First-principles data

Nb2CoSi3 [Cmmm] was studied in PET-OMat-S (machine-learned potential), where its unit cell volume (12 atoms) equals 172.7 Å³ and its volume per atom equals 14.39 Å³. CrTe2F [R-3m, rhombohedral] was studied in PET-OMat-S (machine-learned potential), where its unit cell volume (hexagonal axes) equals 341.9 Å³, its number of atoms in the cell equals 12 and its volume per atom equals 28.49 Å³. Within r²SCAN+rVV10, IrHBr4 [C2/c] is found to have a unit cell volume of 655.4 Å³, a number of atoms in the cell of 24 and a volume per atom of 27.31 Å³. Within GGA-PBEsol, MnFe2CoB2 [Cm, monoclinic] is found to have a unit cell volume of 102.4 Å³ and a number of atoms in the cell of 12. Within r²SCAN, Cs2CuNbOTe3 [P21/c, monoclinic] is found to have a unit cell volume (Z = 4) of 1183 Å³. As4S2Se2Br3Cl [Pm] was studied in MACE-MPA-0+D3(BJ) (machine-learned potential), where its unit cell volume equals 318.1 Å³ and its number of formula units Z equals 1. PtGe6Se3Te4 [R3m, rhombohedral] was studied in r²SCAN+rVV10, where its unit cell volume (hexagonal axes, 42 atoms) equals 1027 Å³ and its volume per atom equals 24.45 Å³. NbN [Fm-3m] was studied in AM05, where its unit cell volume (8 atoms) equals 85.51 Å³. anatase TiO2 [I41/amd, tetragonal] was studied in LDA, where its unit cell volume (Z = 4) equals 132.2 Å³ and its volume per atom equals 11.02 Å³. LiFeP [P4/nmm, tetragonal] was studied in r²SCAN, where its unit cell volume (Z = 2) equals 84.06 Å³. RbCu3Br2Cl2 [C2, monoclinic] was studied in r²SCAN, where its unit cell volume (16 atoms) equals 423.8 Å³. Within HISS, TaMoCoPt [P-1] is found to have a unit cell volume of 57.08 Å³ and a number of atoms in the cell of 4. ZrTaC2 [Fd-3m, cubic] was studied in GGA-PBE, where its unit cell volume equals 771.2 Å³, its number of atoms in the cell equals 64 and its volume per atom equals 12.05 Å³. Within HSE06, Mg2MnSe3 [Imm2, orthorhombic] (remark: not the ground state) is found to have a unit cell volume of 314.8 Å³ and a number of formula units Z of 2. Within r²SCAN+rVV10, 1T'-TaTe2 [C2/m, monoclinic] is found to have a unit cell volume of 480.6 Å³ and a number of atoms in the cell of 18. Within r²SCAN, Ba2PtTiO6 [Fm-3m, cubic] is found to have a unit cell volume (40 atoms) of 515.2 Å³. ZrTaMo4 [Cmmm, orthorhombic] was studied in PET-OMat-S (machine-learned potential), where its unit cell volume (Z = 2) equals 204.1 Å³ and its volume per atom equals 17.01 Å³. Within HSE06, HfSnO4 [Pnc2, orthorhombic] is found to have a unit cell volume (Z = 2) of 143.6 Å³. Ba2Zn3Ga [P6/mmm, hexagonal] was studied in r²SCAN, where its unit cell volume equals 343.9 Å³, its number of formula units Z equals 2 and its volume per atom equals 28.66 Å³. Within GGA-PBE, SrMn2N2 [P-3m1, trigonal] is found to have a unit cell volume of 66.00 Å³ and a number of formula units Z of 1. KBi [Pmma] was studied in vdW-DF-cx, where its unit cell volume (Z = 4) equals 273.4 Å³ and its volume per atom equals 34.17 Å³. TiPdNiGa [F-43m, cubic] was studied in MACE-MPA-0 (machine-learned potential), where its unit cell volume (Z = 4) equals 225.3 Å³. B1 ZnO was studied in r²SCAN, where its unit cell volume (8 atoms) equals 77.84 Å³. Fe2Co4Ni [C2/m, monoclinic] was studied in PET-OMat-S (machine-learned potential), where its unit cell volume equals 155.4 Å³, its number of atoms in the cell equals 14 and its volume per atom equals 11.10 Å³. Within r²SCAN+rVV10, LaSF [P4/nmm, tetragonal] is found to have a unit cell volume of 113.2 Å³ and a number of formula units Z of 2. Na2MnH2O [Cc] was studied in r²SCAN, where its unit cell volume (24 atoms) equals 331.4 Å³. Within PET-MAD-S 1.6 (machine-learned potential), MgZnYSi2 [Pmmm, orthorhombic] is found to have a unit cell volume of 92.08 Å³ and a number of formula units Z of 1. CoCrF6 [R-3, rhombohedral] was studied in SOGGA11, where its unit cell volume (hexagonal axes) equals 340.6 Å³ and its number of formula units Z equals 3. BiMg2O4 [C2/m, monoclinic] was studied in r²SCAN, where its unit cell volume (Z = 2) equals 198.8 Å³ and its volume per atom equals 14.20 Å³. Within r²SCAN, Y2RhSn [P21/m, monoclinic] is found to have a unit cell volume (8 atoms) of 199.2 Å³. Within PET-OMat-S (machine-learned potential), MgCd2Te2Se [P1, triclinic] is found to have a unit cell volume of 399.8 Å³ and a number of formula units Z of 2. Within r²SCAN, Ba3Mo2O9 [R-3m, rhombohedral] is found to have a unit cell volume (hexagonal axes, 42 atoms) of 593.5 Å³.